First-principles data

1. Cs2(AsF6)Cl (R-3m): DFT-r2SCAN electron mass (in the ab plane) 0.90 m_e, electron mass (along c) 2.8 m_e
2. Rb₂NaTiCl₆ (C2/m): r2SCAN+U+rVV10 electron mass (along b) 3.8 m_e
3. K₃Ag₂O₄ (Cmcm): DFT-r2SCAN electron mass (along a) 2.4 m_e, electron mass (along c) 2.8 m_e
4. BaSrCrAmO₆ (C2/c): r2SCAN+U electron mass (along a) 1.6 m_e, electron mass (along c) 1.8 m_e, electron mass (along b) 9.8 m_e